{"compound": "La2MgAl3", "space_group": "P63/mmc, hexagonal", "method": "DFT (r2SCAN)", "unit cell volume [Å³]": 283.3, "number of atoms in the cell": 12, "volume per atom [Å³]": 23.61}
{"compound": "pyrite-type RuS2", "method": "DFT (PBE)", "unit cell volume [Å³]": 180.4, "number of formula units Z": 4}
{"compound": "tetragonal SrWO4", "method": "DFT (PBEsol)", "unit cell volume [Å³]": 345.8, "number of atoms in the cell": 24, "volume per atom [Å³]": 14.41}
{"compound": "Pd6In2Te", "space_group": "P-62m, hexagonal", "method": "DFT (r2SCAN)", "unit cell volume [Å³]": 156.0, "number of formula units Z": 1}
{"compound": "BiInS3", "space_group": "Cm, monoclinic", "method": "r²SCAN+D3(BJ)", "unit cell volume (Z = 2) [Å³]": 241.5}
{"compound": "Pr2O2(CO3)", "space_group": "Fmm2, orthorhombic", "method": "DFT (r2SCAN)", "unit cell volume [Å³]": 445.8, "number of formula units Z": 4}
{"compound": "MnAl2TiO6", "space_group": "R3, rhombohedral", "method": "SevenNet-l3i5 (machine-learned potential)", "remark": "not the ground state", "unit cell volume (hexagonal axes) [Å³]": 294.8, "number of atoms in the cell": 30}
{"compound": "RbKNb2O6", "space_group": "Amm2, orthorhombic", "method": "DFT (PBEsol)", "unit cell volume [Å³]": 261.8, "number of formula units Z": 2}
{"compound": "TiZn", "space_group": "P4/mmm, tetragonal", "method": "SevenNet-l3i5 (machine-learned potential)", "remark": "doubtful: it relaxed to a cell whose proportions differ from the given one's by over 8%", "unit cell volume [Å³]": 31.04, "number of atoms in the cell": 2}
{"compound": "TaCuGa2", "space_group": "P4/mmm, tetragonal", "method": "PET-OMAD-S (machine-learned potential)", "unit cell volume [Å³]": 57.80, "number of atoms in the cell": 4}
{"compound": "RbAgBr2", "space_group": "R-3m, rhombohedral", "method": "DFT (r2SCAN)", "unit cell volume (hexagonal axes, Z = 3) [Å³]": 375.4}
{"compound": "BaAlSn3", "space_group": "C2/m, monoclinic", "method": "DFT (r2SCAN)", "unit cell volume [Å³]": 625.0, "number of formula units Z": 4}
{"compound": "Cs2AgTlCl5F", "space_group": "I4mm", "method": "DFT (r2SCAN)", "unit cell volume (20 atoms) [Å³]": 560.5}
{"compound": "InAs", "method": "DFT (PBE)", "unit cell volume (8 atoms) [Å³]": 238.7, "volume per atom [Å³]": 29.83}
{"compound": "V10Pb3Si3", "space_group": "P-62m, hexagonal", "method": "SevenNet-0 (machine-learned potential)", "unit cell volume [Å³]": 251.0, "number of formula units Z": 1}
{"compound": "Ti3Ru4Sn4", "space_group": "R-3m, rhombohedral", "method": "DFT (r2SCAN)", "unit cell volume (hexagonal axes, Z = 3) [Å³]": 623.7, "volume per atom [Å³]": 18.90}